La₃Ge (space group Pnma)
functional: r2SCAN meta-GGA
ΔE_hull: 21 meV atom⁻¹
atomisation energy per atom: 4.48 eV per atom
electronic DOS g(EF): 0.58 per eV per atom
unrenormalised electronic heat capacity coefficient: 5.48 mJ/(mol K²)
mass per unit volume: 6.07 g/cc

KAg₂(CO₃)₂ (space group P1̄)
functional: r2SCAN meta-GGA
ΔE_hull: 56 meV atom⁻¹
atomisation energy per atom: 4.67 eV per atom
electronic DOS g(EF): 0.21 per eV per atom
unrenormalised electronic heat capacity coefficient: 5.4 mJ/(mol K²)
mass per unit volume: 3.83 g/cc

Ti6Ge2As (space group P-62m)
functional: r2SCAN meta-GGA
ΔE_hull: 0.0 meV atom⁻¹
atomisation energy per atom: 5.08 eV per atom
electronic DOS g(EF): 0.36 per eV per atom
unrenormalised electronic heat capacity coefficient: 7.56 mJ/(mol K²)
mass per unit volume: 5.80 g/cc

Nd3Pd6Sb5 (space group Pmmn)
functional: r2SCAN meta-GGA
remark: 4f levels left out
ΔE_hull: 0.0 meV atom⁻¹
electronic DOS g(EF): 0.42 per eV per atom
unrenormalised electronic heat capacity coefficient: 13.7 mJ/(mol K²)
mass per unit volume: 9.14 g/cc
formation energy per atom including spin-orbit coupling: -0.946 eV per atom

Sr2Au (space group Pnnm)
functional: r2SCAN meta-GGA
ΔE_hull: 2 meV atom⁻¹
atomisation energy per atom: 2.93 eV per atom
electronic DOS g(EF): 0.55 per eV per atom
unrenormalised electronic heat capacity coefficient: 3.93 mJ/(mol K²)
mass per unit volume: 4.95 g/cc
formation energy per atom including spin-orbit coupling: -0.588 eV per atom

CoSe₂ (space group P3̄m1)
functional: r2SCAN+rVV10
ΔE_hull: 55 meV atom⁻¹
atomisation energy per atom: 3.77 eV per atom
electronic DOS g(EF): 0.55 per eV per atom
unrenormalised electronic heat capacity coefficient: 3.87 mJ/(mol K²)
mass per unit volume: 6.77 g/cc
observed: CoSe2 (Pa-3): density 7.1618 g/cm³ (300 K); CoSe2 (phase not stated): Sommerfeld coefficient 11.01 mJ/(mol K²) (polycrystal)

Sr₆IrBi₂ (space group P6̄2m)
functional: r2SCAN+rVV10
ΔE_hull: 66 meV atom⁻¹
atomisation energy per atom: 3.37 eV per atom
electronic DOS g(EF): 0.29 per eV per atom
unrenormalised electronic heat capacity coefficient: 6.12 mJ/(mol K²)
mass per unit volume: 5.94 g/cc

Sr₂CuZrS₅ (space group Cmc2₁)
functional: r2SCAN meta-GGA
ΔE_hull: 44 meV atom⁻¹
atomisation energy per atom: 4.84 eV per atom
electronic DOS g(EF): 0.35 per eV per atom
unrenormalised electronic heat capacity coefficient: 7.47 mJ/(mol K²)
mass per unit volume: 4.05 g/cc

LaAsSe (space group I4/mmm)
functional: r2SCAN+rVV10
ΔE_hull: 64 meV atom⁻¹
atomisation energy per atom: 5.08 eV per atom
electronic DOS g(EF): 0.14 per eV per atom
unrenormalised electronic heat capacity coefficient: 1.02 mJ/(mol K²)
mass per unit volume: 6.45 g/cc

ScZrCSe (space group P-3m1)
functional: r2SCAN meta-GGA
ΔE_hull: 37 meV atom⁻¹
atomisation energy per atom: 6.35 eV per atom
electronic DOS g(EF): 0.24 per eV per atom
unrenormalised electronic heat capacity coefficient: 2.28 mJ/(mol K²)
mass per unit volume: 5.73 g/cc

BaCaGa2Al2 (space group P-3m1)
functional: r2SCAN meta-GGA
ΔE_hull: 33 meV atom⁻¹
atomisation energy per atom: 3.27 eV per atom
electronic DOS g(EF): 0.47 per eV per atom
unrenormalised electronic heat capacity coefficient: 6.66 mJ/(mol K²)
mass per unit volume: 3.86 g/cc

Sr3CaNi (space group Pm-3m)
functional: r2SCAN meta-GGA
ΔE_hull: 100 meV atom⁻¹
atomisation energy per atom: 2.37 eV per atom
electronic DOS g(EF): 0.65 per eV per atom
unrenormalised electronic heat capacity coefficient: 7.60 mJ/(mol K²)
mass per unit volume: 2.87 g/cc

PbHgHF₆ (space group P1)
functional: r2SCAN meta-GGA
ΔE_hull: 80 meV atom⁻¹
atomisation energy per atom: 3.06 eV per atom
electronic DOS g(EF): 0.13 per eV per atom
unrenormalised electronic heat capacity coefficient: 2.70 mJ/(mol K²)
mass per unit volume: 6.93 g/cc
formation energy per atom including spin-orbit coupling: -1.807 eV per atom

Ba₂CePaP₄ (space group P2/m)
functional: r2SCAN+rVV10
ΔE_hull: 1 meV atom⁻¹
atomisation energy per atom: 5.19 eV per atom
electronic DOS g(EF): 0.50 per eV per atom
unrenormalised electronic heat capacity coefficient: 9.36 mJ/(mol K²)
mass per unit volume: 5.59 g/cc
formation energy per atom including spin-orbit coupling: -1.469 eV per atom

Ag2ZrTi2S6 (space group P-31m)
functional: r2SCAN meta-GGA
ΔE_hull: 62 meV atom⁻¹
atomisation energy per atom: 4.75 eV per atom
electronic DOS g(EF): 0.45 per eV per atom
unrenormalised electronic heat capacity coefficient: 11.6 mJ/(mol K²)
mass per unit volume: 4.59 g/cc

Y₂Ru₂Si₂B (space group C2/m)
functional: r2SCAN meta-GGA
ΔE_hull: 0.0 meV atom⁻¹
atomisation energy per atom: 6.09 eV per atom
electronic DOS g(EF): 0.35 per eV per atom
unrenormalised electronic heat capacity coefficient: 5.81 mJ/(mol K²)
mass per unit volume: 6.16 g/cc

CrB-type PrNi
functional: r2SCAN meta-GGA
ΔE_hull: 0.0 meV atom⁻¹
electronic DOS g(EF): 0.77 per eV per atom
unrenormalised electronic heat capacity coefficient: 3.64 mJ/(mol K²)
mass per unit volume: 7.44 g/cc

Y₅Sb₂ (space group C2/c)
functional: r2SCAN+rVV10
ΔE_hull: 69 meV atom⁻¹
atomisation energy per atom: 4.68 eV per atom
electronic DOS g(EF): 0.51 per eV per atom
unrenormalised electronic heat capacity coefficient: 8.47 mJ/(mol K²)
mass per unit volume: 5.50 g/cc
formation energy per atom including spin-orbit coupling: -0.782 eV per atom

Ca₂Cu₂Zn₃ (space group C2/m)
functional: r2SCAN meta-GGA
ΔE_hull: 13 meV atom⁻¹
atomisation energy per atom: 2.57 eV per atom
electronic DOS g(EF): 0.45 per eV per atom
unrenormalised electronic heat capacity coefficient: 7.42 mJ/(mol K²)
mass per unit volume: 5.07 g/cc

Fe2Co3Si (space group Cmmm)
functional: r2SCAN meta-GGA
ΔE_hull: 43 meV atom⁻¹
atomisation energy per atom: 5.00 eV per atom
electronic DOS g(EF): 0.29 per eV per atom
unrenormalised electronic heat capacity coefficient: 4.02 mJ/(mol K²)
mass per unit volume: 7.85 g/cc

Mg₃Ni₄Al (space group P4/mmm)
functional: r2SCAN meta-GGA
ΔE_hull: 45 meV atom⁻¹
atomisation energy per atom: 3.67 eV per atom
electronic DOS g(EF): 0.39 per eV per atom
unrenormalised electronic heat capacity coefficient: 7.44 mJ/(mol K²)
mass per unit volume: 5.26 g/cc

Ba₃Au₂Bi₂ (space group C2/m)
functional: r2SCAN+rVV10
ΔE_hull: 78 meV atom⁻¹
atomisation energy per atom: 3.69 eV per atom
electronic DOS g(EF): 0.48 per eV per atom
unrenormalised electronic heat capacity coefficient: 7.98 mJ/(mol K²)
mass per unit volume: 8.25 g/cc
formation energy per atom including spin-orbit coupling: -0.913 eV per atom

Sc2Cr3Si4 (space group P21/c)
functional: r2SCAN meta-GGA
ΔE_hull: 0.0 meV atom⁻¹
atomisation energy per atom: 4.66 eV per atom
electronic DOS g(EF): 0.19 per eV per atom
unrenormalised electronic heat capacity coefficient: 4.05 mJ/(mol K²)
mass per unit volume: 4.68 g/cc

LaAu₄Ge₂ (space group P4₂/mnm)
functional: r2SCAN meta-GGA
ΔE_hull: 61 meV atom⁻¹
atomisation energy per atom: 4.04 eV per atom
electronic DOS g(EF): 0.39 per eV per atom
unrenormalised electronic heat capacity coefficient: 6.37 mJ/(mol K²)
mass per unit volume: 12.72 g/cc
formation energy per atom including spin-orbit coupling: -0.423 eV per atom